First-principles data

Calculations on Sn2CdPbSe4 (space group Cmme, orthorhombic) with PET-MAD-S 1.6 (machine-learned potential) yield a unit cell volume (Z = 4) of 859.1 Å³ and a volume per atom of 26.85 Å³.

With GGA-PBEsol, we obtain for LiZnP (lithium zinc phosphide) (space group F-43m, cubic) a unit cell volume of 181.7 Å³, a number of formula units Z of 4 and a volume per atom of 15.14 Å³.

Calculations on LiNbO3-type zinc metatitanate with r²SCAN yield a unit cell volume (hexagonal axes, Z = 6) of 307.8 Å³ and a volume per atom of 10.26 Å³.

Calculations on Rb2Ge2Se5 (space group I-42m, tetragonal) with r2SCAN+rVV10 yield a unit cell volume (Z = 4) of 1223 Å³ and a volume per atom of 33.96 Å³.